Simulation summary

| Formula | Symmetry | Functional | Unit cell volume [Å³] | Number of formula units Z |
|---|---|---|---|---|
| monoclinic Ti8Si5Ge3 | #10 | DFT (PBEsol) | 235.5 | 1 |